Simulation summary

Crystal  Theory  Energy above the other structure by the RPA [meV per atom]
C49-TiSi₂  the RPA on two polymorphs (on r2SCAN's orbitals)  -5